* PtLaAs in Cmcm, orthorhombic: r²SCAN+SOC unit cell volume (Z = 4) 270.3 Å³
* Mo₂IrAlY₂O₁₂ in P2₁, monoclinic: r2SCAN meta-GGA unit cell volume (Z = 2) 409.3 Å³
* CuAuCo in P3m1, trigonal: MACE-MPA-0 (machine-learned potential) unit cell volume (3 atoms) 42.13 Å³
* Cs2SnTe3 in C2/m: r2SCAN meta-GGA unit cell volume (Z = 4) 1188 Å³, volume per atom 49.49 Å³
* Cd₂K₂F₄BrCl in I4mm, tetragonal: vdW-DF3-opt2 unit cell volume 440.0 Å³, number of atoms in the cell 20
* Li2O in Fm-3m: r2SCAN meta-GGA unit cell volume (Z = 4) 95.64 Å³
* Al₂Mo₃B₁₂ in Cmmm, orthorhombic: r2SCAN meta-GGA unit cell volume 306.7 Å³, number of atoms in the cell 34
* Sn₂RaO₅ in C2/c, monoclinic: HSE06 hybrid DFT unit cell volume (Z = 8) 1082 Å³